DFT results

Compound	Space group	Case	Method	Remark	Result
NbP (001) [I4$_1$md]/GeO$_2$ (10$\bar{1}$1) [P3$_1$21] interface	-	-	r2SCAN+rVV10	-	shortest interatomic distance across the interface 2.18 Å
monoclinic Ag1 As1 Ga2 O6	C2/c, no. 15	-	r2SCAN	-	mean Bader effective charge Q$_B$ of Ag 0.72 e; mean Bader effective charge Q$_B$ of Ga 2.01 e; mean Bader effective charge Q$_B$ of As 2.86 e; mean Bader effective charge Q$_B$ of O -1.27 e
tetragonal Ga3 Ge1 Ni4 Y2	P$\bar{4}$m2, no. 115	-	r2SCAN	-	density of states at the Fermi level 0.51 per eV per atom
orthorhombic Ca1 O6 Sn1 Ti2	Pmn2$_1$, no. 31	-	HSE06	-	computed smallest direct band-gap energy E$_g$,dir 2.18 eV; mass per unit volume 4.89 g/cc; decomposition energy (negative if stable) 111 meV per atom
trigonal C2 Ga2 Nb3 V1	P3m1, no. 156	-	optB88-vdW	-	electronic density of states near the Fermi level (within about 0.2 eV) 0.496 states/eV per atom
tetragonal Ag2 Au2 Bi1 Sn1	I4mm, no. 107	neutral Bi vacancy defect (VBi), 30-atom cell	SG4	-	electronic density of states near the Fermi level (within about 0.4 eV) 0.360 states/eV per atom
glassy Al–Zn–Na–Si–O (24.6 at.% Al, 8.2 at.% Zn, 6 at.% Na, 4.3 at.% Si and 56.8 at.% O)	-	-	r2SCAN+rVV10	a learned potential made the glass; this method failed its lab check; its conductivities tend to be low	Allen-Feldman thermal conductivity at 100 K 0.472 W/(m K); Allen-Feldman thermal conductivity at 150 K 0.680 W/(m K); Allen-Feldman thermal conductivity at 200 K 0.828 W/(m K); Allen-Feldman thermal conductivity at 250 K 0.933 W/(m K); Allen-Feldman thermal conductivity at 400 K 1.11 W/(m K); Allen-Feldman thermal conductivity at 500 K 1.17 W/(m K)
orthorhombic ordered K$_{0.5}$Li$_{0.5}$I	Cmcm, no. 63	-	r2SCAN + spin-orbit coupling	-	r2SCAN E$_g$ w/ SOC 4.35 eV
triclinic Al17 N3 O21	P1, no. 1	N vacancy defect (VN), site 1a at 0.86 0.09 0.84, in the growth that favours it most	r2SCAN with HSE06 band edges	further charges may be stable	defect formation energy E^f for a mid-gap Fermi level 0.88 eV
rhombohedral ordered PtS$_{0.5}$Se$_{0.5}$Te	R3m, no. 160	-	HISS	-	computed energy gap 0.00 eV
CaCd$_2$P$_2$ (10$\bar{1}$1) [P$\bar{3}$m1]/SrZn$_2$As$_2$ (10$\bar{1}$1) [P$\bar{3}$m1] interface	-	-	r2SCAN+rVV10	-	interface separation energy 1.25 J m⁻²; shortest interatomic distance across the interface 2.45 Å; potential step due to the interface dipole 0.09 eV
zinc blende magnesium sulfide	-	S-site O (OS)	r2SCAN with HSE06 band edges	-	number of unpaired electrons in the +1 charge state 1; number of unpaired electrons in the 0 charge state 0.00
cubic Al1 Ge1 V6	Pm$\bar{3}$, no. 200	-	r2SCAN + spin-orbit coupling	-	V orbital moment for magnetization along the a axis -0.006 μB
orthorhombic strontium yttrium oxide	Pnma, no. 62	Sr on the Y site (SrY), site 4c at 0.08 0.25 0.39	HSE06	further charges may be stable	(+1/0) thermodynamic transition level above the valence band edge 0.56 eV; (+1/0) thermodynamic transition level below the conduction band edge 4.78 eV; (0/-1) thermodynamic transition level above the valence band edge 0.63 eV; (0/-1) thermodynamic transition level below the conduction band edge 4.71 eV
LiMn2Al	F-43m	(110) surface	r2SCAN	-	surface energy γ 1.45 J m⁻²
La3CuGa10	Pmmm	-	r2SCAN	-	lightness (L*) 80; a* (CIELAB colour) 1; CIELAB yellow-blue coordinate b* 0.00; chroma C* 1